{"compound": "Y2AgIn intermetallic", "space_group": "Fm-3m", "method": "DFT-r2SCAN", "modulus of rigidity (G) [GPa]": 33.0, "tensile modulus [GPa]": 85.2, "Poisson's ratio": 0.29, "density [g/cm^3]": 6.54, "bulk modulus [GPa]": 68.1, "universal anisotropy index (5G_V/GR + KV/KR − 6)": 0.30}
{"compound": "Cr3MnAl2 intermetallic", "space_group": "P4mm", "method": "DFT-r2SCAN", "modulus of rigidity (G) [GPa]": 85}
{"compound": "Ag3PO4(110) (P-43n) grown on SiSe2(010) (Ibam), lattice match 2", "method": "r2SCAN+rVV10 with HSE06 band edges", "barrier height for holes going from the film to the substrate [eV]": 0.604, "barrier height for electrons going from the substrate to the film [eV]": -0.283}
{"compound": "beta-BaB2O4", "observed": "bulk modulus = 60.6 GPa (β)", "method": "DFT-r2SCAN", "bulk modulus [GPa]": 56}
{"compound": "double perovskite LiLa2ReO6", "system": "(001) face, terminated by 2 O, with LiRe beneath, from the bulk band edges", "method": "DFT-r2SCAN", "E_vac − E_VBM [eV]": 5.35}
{"compound": "CaMn(PO4)2", "space_group": "C2/m", "method": "r2SCAN+U", "electric field gradient Vzz at Ca [×10²¹ V/m²]": -3.75, "asymmetry parameter of the electric field gradient at Ca": 0.75, "Ca NQCC (absolute value) [MHz]": 3.70, "highest ν_NQR(Ca) [MHz]": 0.744, "electric field gradient Vzz at Mn [×10²¹ V/m²]": -4.02, "asymmetry parameter of the electric field gradient at Mn": 0.13}
{"compound": "Na2Co(NO3)4", "space_group": "P21/c", "method": "r2SCAN+U", "cell volume per atom [Å^3/atom]": 12.7}
{"compound": "Ag2 Bi2 Ca2 Ge2 H2 O2 Se7", "space_group": "P21/m", "system": "(001) face", "method": "r2SCAN+rVV10", "E_vac − E_VBM [eV]": 1.42}
{"compound": "HfRhIr2", "space_group": "P4/mmm", "method": "DFT-r2SCAN", "asymmetry parameter of the electric field gradient at Hf": 0.00, "electric field gradient Vzz at Rh [×10²¹ V/m²]": -2.57, "asymmetry parameter of the electric field gradient at Rh": 0.00}
{"compound": "calciborite (CaB2O4)", "space_group": "Pccn", "method": "DFT-HSE06", "high-frequency dielectric constant ε∞": 2.68, "refr. index": 1.64, "birefringence": 0.085, "reflectivity below the band gap": 0.058, "electronic polarisability [Å³ per formula unit]": 6.20}
{"compound": "C5H7Br2N5", "space_group": "Pnma", "method": "rVV10", "remark": "without LO-TO splitting", "highest Γ-point phonon frequency [cm⁻¹]": 3321}
{"compound": "copper titanium telluride (Cu4TiTe4)", "space_group": "I-42m", "method": "HSE06+SOC", "undoped electrical conductivity over relaxation time along the a axis at 900 K [×10¹⁸ per Ω m s]": 0.0011, "intrinsic σ/τ along c at 900 K [×10¹⁸ per Ω m s]": 0.0010}
{"compound": "Sr2Pt3AuAs4", "space_group": "P-4m2", "method": "DFT-r2SCAN", "ε2 at 0.5 eV excluding the intraband (Drude) term": 44, "ε2 at 0.75 eV excluding the intraband (Drude) term": 30, "ε2 at 1 eV excluding the intraband (Drude) term": 34, "ε2 at 1.25 eV excluding the intraband (Drude) term": 31, "ε2 at 1.5 eV excluding the intraband (Drude) term": 21, "ε2 at 2 eV excluding the intraband (Drude) term": 9.5}
{"compound": "calcium cobalt arsenide (CaCoAs2)", "space_group": "P4/nmm", "method": "DFT-r2SCAN", "PDOS(EF) of calcium 3d orbitals per eV per atom of Ca": 0.28, "PDOS(EF) of cobalt 3d orbitals per eV per atom of Co": 0.68, "PDOS(EF) of arsenic 4s orbitals per eV per atom of As": 0.018, "PDOS(EF) of arsenic 4p orbitals per eV per atom of As": 0.36}
{"compound": "Ag(111) (Fm-3m)/Ba3W2O9(11-23) (R-3c) interface", "method": "r2SCAN+rVV10 with HSE06 band edges", "remark": "this method failed a lab check: a barrier's change between two metals on one substrate", "Schottky barrier to the conduction band [eV]": 1.36, "Schottky barrier to the valence band [eV]": 3.56}
{"compound": "Mg3Au2Zn3 intermetallic", "space_group": "Cmcm", "method": "DFT-r2SCAN", "ΔEf [eV/atom]": -0.31}